{"compound": "ZrNiCuSi2", "space_group": "I-4m2, tetragonal", "method": "PBEsol", "unit cell volume [Å³]": 136.8, "number of formula units Z": 2}
{"compound": "AgGa4AlTe8", "space_group": "P-42m", "method": "SevenNet-l3i5+D3(BJ) (machine-learned potential)", "unit cell volume [Å³]": 423.7, "number of atoms in the cell": 14}
{"compound": "Cs2KNaOI2", "space_group": "Immm, orthorhombic", "method": "PBEsol", "unit cell volume (Z = 2) [Å³]": 512.4, "volume per atom [Å³]": 36.60}
{"compound": "Li2ZnSiS2Te2", "space_group": "C2, monoclinic", "method": "PET-OMat-S (machine-learned potential)", "unit cell volume (Z = 2) [Å³]": 381.2}